Computed values

compound, space group, method, magnetic moment [μB/formula unit]
triclinic NbSiS2Br6, P-1, r2SCAN+rVV10, 0.00